Sc0.875Mo0.125N (space group Fm-3m), random alloy
functional: HSE06 hybrid DFT
calculated VBM–CBM gap: 0.7 eV

AgSbF6 (space group No. 206)
functional: HSE06 hybrid DFT
calculated VBM–CBM gap: 3.7 eV

NiZrGeAs (space group No. 129), under +2.25% shear between [110] and [001]
functional: r2SCAN meta-GGA
calculated VBM–CBM gap: 0.0 eV

RbKSi6As6 (space group Pm)
functional: DD-r2SCANH with spin-orbit coupling
calculated VBM–CBM gap: 1.7 eV

PbGeSi (space group C2/m)
functional: HSE06 hybrid DFT
calculated VBM–CBM gap: 0.0 eV

ruthenium iridium sulfide (Ru3IrS8) (space group No. 148)
functional: HSE06 hybrid DFT
calculated VBM–CBM gap: 0.0 eV

Al2GeO5 (space group No. 58)
functional: HSE06 hybrid DFT
calculated VBM–CBM gap: 5.7 eV

Y2HfN2S2 (space group No. 139)
functional: DFT (PBEsol)
calculated VBM–CBM gap: 0.5 eV